DFT results

Tl4PbU3O12 in Im-3m, no. 229 / r2SCAN shifted to the HSE06 gap+SOC / energy at which direct absorption first reaches 10 per micrometre: 3.95 eV / direct-transition absorption coefficient α(589 nm): 0.00 per μm / ideal solar cell efficiency for a 0.5 μm thick absorber with direct absorption only: 2.1 %
KPu2F8 in C2/m, no. 12 / r²SCAN / spontaneous magnetization: 0.63 T / P(EF): 100 %